TiSi2(010) [Fddd] on a BaGeO3(001) substrate was studied in r2SCAN+rVV10 (remark: this method failed a lab check: work of separation), where its work of separation equals 0.940 J/m².

BaMg2PtZn (I4mm) was studied in DFT-r2SCAN, where its electrons per atom (filled shells, Ba 5p) equals 6.0, its band centre from the Fermi level (filled shells, Ba 5p) equals -13.71 eV, its electrons per atom (filled shells, Pt 5d) equals 9.5, its band centre from the Fermi level (filled shells, Pt 5d) equals -3.08 eV, its electrons per atom (filled shells, Zn 3d) equals 10 and its band centre from the Fermi level (filled shells, Zn 3d) equals -7.45 eV.